DFT results

| Compound | Symmetry | Case | Functional | Remark | Result |
|---|---|---|---|---|---|
| orthorhombic Ba3Mg4Sn4 | No. 71 | - | r2SCAN | - | mean Bader charge on barium atoms 1.17 e; mean Bader charge on magnesium atoms 1.37 e; mean Bader charge on tin atoms -2.25 e |
| tetragonal Mg4ZnSn3 | No. 123 | - | r2SCAN | - | λ at the reflectance dip 570 nm; R at the reflectance dip 75 % |
| orthorhombic K2ZnSe2 | No. 72 | - | HSE06 | - | V/N 30 Å³ per atom |
| schafarzikite-type MgSb2O4 | - | Mg_Sb defect, in the growth limit that most favours this defect | r2SCAN with HSE06 band edges | further charges may be stable | midgap formation energy 1.93 eV |
| wolframite InTaO4 | P2/c | electrons | HSE06 + spin-orbit coupling | - | thermoelectric power at 300 K and a carrier density of 1e+18 cm⁻³ -570 μV K⁻¹; thermoelectric power at 300 K and a carrier density of 1e+19 cm⁻³ -373 μV K⁻¹; thermoelectric power at 300 K and a carrier density of 1e+20 cm⁻³ -185 μV K⁻¹; thermoelectric power at 300 K and a carrier density of 1e+21 cm⁻³ -62 μV K⁻¹ |
| orthorhombic WCo3 | No. 59 | - | r2SCAN + spin-orbit coupling | - | magneto-crystalline anisotropy energy density K_MCA 1.62 MJ/m³; E_MAE 0.16 meV per magnetic atom |
| D022 NbAl3 | I4/mmm | - | r2SCAN | - | rigidity modulus 115 GPa; Young's modulus (Y) 269 GPa |
| BaPtGe | Pnma | - | r2SCAN | - | Drude plasma energy ħΩ_p 1.14 eV; root-mean-square Fermi velocity 2.59 ×10⁵ m/s; product of electrical resistivity ρ and carrier mean free path λ 106 ×10⁻¹⁶ Ω m²; lowest plasma frequency ω_p 0.74 eV; ω_p,max 1.50 eV; ρ × λ (best axis) 67.8 ×10⁻¹⁶ Ω m² |
| cubic TiNiCuAl | No. 216 | +1% biaxial (001) strain at constant perpendicular cell length | HSE06 | - | lowest zone-center optical phonon frequency (negative if imaginary) 123.5 cm⁻¹ |
| SrCu2GaSn | Imm2 | on the lattice of SrAg2GaSn | PET-MAD-S 1.6 (machine-learned potential) | - | lowest zone-center optical phonon frequency (negative if imaginary) 22.55 cm⁻¹ |
| hexagonal NaSnN | No. 186 | - | r2SCAN and r2SCAN+rVV10 | - | maximum Pockels coefficient r_max 0.79 pm/V; maximum electro-optic figure of merit n³r 13.8 pm/V; largest electro-optic n³r normalised to the permittivity along the field 1.00 pm/V |
| amorphous B46H27N27 at 2.363 g/cm³ | - | - | r2SCAN+rVV10 | a learned potential made the glass; the glass is under strong stress | average B Born effective charge Z* 1.28 e; average H Born effective charge Z* -0.06 e; average N Born effective charge Z* -2.11 e |
| P63/mmc Ti2GaC(0001) on P63mc AlN(0001)A | - | - | r2SCAN+rVV10 | - | shortest interatomic distance across the interface 1.96 Å; interface dipole barrier -0.65 eV |
| tetragonal BaAgAuSn2 | No. 119 | - | r2SCAN | - | imaginary part of the dielectric constant due to interband transitions at 3 eV 13; imaginary part of the dielectric constant due to interband transitions at 5 eV 6.2 |
| RbIn2 | Imma | on the lattice of CsIn2 | HSE06 | - | D(E) averaged from about 0.2 eV below to about 0.2 eV above E_F 0.633 states/eV per atom |
| rhombohedral NiTi3S6 | No. 148 | (0001) slab, a half layer of Ni termination above 3 S | r2SCAN | - | workfunction 5.0 eV |